## SrNbB4 [Cmmm]
PBEsol+DMFT results
Sommerfeld coefficient γ: 4.638 mJ/(mol K²)

## MoSnSSe3 [P3m1]
PBEsol+DMFT results
Sommerfeld coefficient γ: 4.458 mJ/(mol K²)

## TiAuIn [P63/mmc]
PBEsol+DMFT results
Sommerfeld coefficient γ: 12.237 mJ/(mol K²)

## IrNi5 [C2/m], +1.6% uniaxial strain along [001], other dimensions held
PBEsol+DMFT results
Sommerfeld coefficient γ: 45.438 mJ/(mol K²)

## AgNb2B6 [P6/mmm]
PBEsol+DMFT results
Sommerfeld coefficient γ: 7.713 mJ/(mol K²)

## HfMoSn2Se8 [C2/m]
PBEsol+DMFT results
Sommerfeld coefficient γ: 36.52 mJ/(mol K²)

## VWO5 [C2/c]
PBEsol+DMFT results
Sommerfeld coefficient γ: 12.103 mJ/(mol K²)

## Ti3Co5Al2 [P4/mmm], -1.2% biaxial strain in the (001) plane
PBEsol+DMFT results
Sommerfeld coefficient γ: 42.26 mJ/(mol K²)

## SrRh2Sn2 [I4/mmm], (100) surface, 6.6 Å film
PBEsol+DMFT results
Sommerfeld coefficient γ: 7.875 mJ/(mol K²)

## Sc2TiZnN [P4/mmm]
PBEsol+DMFT results
Sommerfeld coefficient γ: 6.300 mJ/(mol K²)

## CsCl-type zirconium cobalt(1 1 0) surface (ZrCo), 11.1 Å slab
PBEsol+DMFT results
remark: not the ground state
Sommerfeld coefficient γ: 6.398 mJ/(mol K²)

## tetragonal dimolybdenum nitride (Mo2N), +0.8% [110] uniaxial strain
PBEsol+DMFT results
Sommerfeld coefficient γ: 6.264 mJ/(mol K²)

## NbSn2PtTe8 [P3m1]
PBEsol+DMFT results
Sommerfeld coefficient γ: 22.02 mJ/(mol K²)

## MoCoAl5 [P4/mmm]
PBEsol+DMFT results
Sommerfeld coefficient γ: 19.124 mJ/(mol K²)

## Ti2Ag3 [P4/nmm], (110) surface, 4.7 Å film
PBEsol+DMFT results
Sommerfeld coefficient γ: 37.370 mJ/(mol K²)

## TiAl2 [I41/amd]
PBEsol+DMFT results
Sommerfeld coefficient γ: 2.526 mJ/(mol K²)

## MgVGe [P4/nmm], at a pressure of 6 GPa
PBEsol+DMFT results
Sommerfeld coefficient γ: 4.155 mJ/(mol K²)

## MoRh2Co(1 0 0) surface [I4/mmm], 3.8 Å slab
PBEsol+DMFT results
Sommerfeld coefficient γ: 76.56 mJ/(mol K²)

## Pd2AuIn [P4/mmm]
PBEsol+DMFT results
Sommerfeld coefficient γ: 1.752 mJ/(mol K²)

## La2Ni4Al3Si [P-4m2]
PBEsol+DMFT results
Sommerfeld coefficient γ: 20.32 mJ/(mol K²)

## MoMnFeGa [F-43m]
PBEsol+DMFT results
Sommerfeld coefficient γ: 2.320 mJ/(mol K²)

## La6NiSn2 [Fm-3m]
PBEsol+DMFT results
Sommerfeld coefficient γ: 21.555 mJ/(mol K²)

## RuSi [P4/nmm]
PBEsol+DMFT results
Sommerfeld coefficient γ: 2.580 mJ/(mol K²)

## MgV2S4 [C2/m]
PBEsol+DMFT results
Sommerfeld coefficient γ: 25.228 mJ/(mol K²)